Computed values

Crystal  Symmetry  Method  Result
Bi5La8Si  I-4, no. 82  r2SCAN+rVV10  net magnetization 0.10 T; spin polarization at EF 4 %
Cu2MnSbS4  I-42m  r²SCAN  net magnetization 0.29 T; spin polarization at EF 20 %
Ca4Ce3N8Pu  R-3m, no. 166  r²SCAN  net magnetization 0.19 T
InNi8Zn2  C2/m, no. 12  r²SCAN  net magnetization 0.23 T; spin polarization at EF -39 %
Co4HfPd  F-43m, no. 216  r²SCAN  net magnetization 0.95 T; spin polarization at EF -64 %
Li2Mn3SnO8  Cmc21  r2SCAN+U  net magnetization 0.24 T
Ni4IrCu  C2/m  r²SCAN  net magnetization 0.57 T; spin polarization at EF -61 %
FeHfTa  I4mm, no. 107  r²SCAN  net magnetization 0.20 T; spin polarization at EF -11 %
CuCl5  P2/m  r2SCAN+rVV10  net magnetization 0.073 T; spin polarization at EF -9 %
Ce3Rb3S8Ti  R-3m, no. 166  r2SCAN+rVV10  net magnetization 0.079 T; spin polarization at EF 100 %
Co3MnSi4U2  P-4m2, no. 115  r²SCAN  net magnetization 0.19 T; spin polarization at EF -7 %
Eu2O12W3  C2/c, no. 15  r²SCAN  net magnetization 0.59 T
IrPt8V2  C2/m, no. 12  r²SCAN  net magnetization 0.12 T; spin polarization at EF 31 %
Cs3LiMn2Br9  P-3m1  r2SCAN+U+rVV10  net magnetization 0.23 T; spin polarization at EF 100 %
AcInO6Pu  P-31c, no. 163  r²SCAN  net magnetization 0.16 T
NiPd12Zn3  P4/mmm  r²SCAN  net magnetization 0.12 T
GeInLa2  P2_1/m, no. 11  r²SCAN  net magnetization 0.098 T; spin polarization at EF 37 %
Ni7Pd  Fm-3m, no. 225  r²SCAN  net magnetization 0.73 T; spin polarization at EF -77 %
Sc7Zr2  Cmcm  r²SCAN  net magnetization 0.16 T; spin polarization at EF -15 %
Sr4Ca4Mn7FeO24  Cm  r2SCAN+U  net magnetization 0.19 T; spin polarization at EF 72 %
Cl12Cs2Mn3Y  R-3m, no. 166  r2SCAN+U+rVV10  net magnetization 0.30 T; spin polarization at EF 100 %
Bi2CrS4  C2/m, no. 12  r²SCAN  net magnetization 0.28 T; spin polarization at EF 100 %
BaInNpBr6  P-31c  r2SCAN+U  net magnetization 0.13 T
GaPdZr2  Amm2, no. 38  r²SCAN  net magnetization 0.057 T; spin polarization at EF 2 %
Cr2Fe21B6  Fm-3m  r²SCAN  net magnetization 1.70 T; spin polarization at EF -19 %
Li2YUF8  I-4  r2SCAN+U  net magnetization 0.23 T
Co4NiPt  P6/mmm, no. 191  r²SCAN  net magnetization 1.50 T; spin polarization at EF -61 %
AuPd9Pt2  P4/mmm, no. 123  r²SCAN  net magnetization 0.20 T; spin polarization at EF -32 %
EuI8K6  Fm-3m, no. 225  r2SCAN+rVV10  net magnetization 0.12 T
HNpPPt  P3m1, no. 156  r²SCAN  net magnetization 0.73 T; spin polarization at EF 43 %
FOV  P2/m, no. 10  r2SCAN+U  net magnetization 0.71 T
IrO6Sr2Zr  I4/m, no. 87  r²SCAN  net magnetization 0.089 T; spin polarization at EF -100 %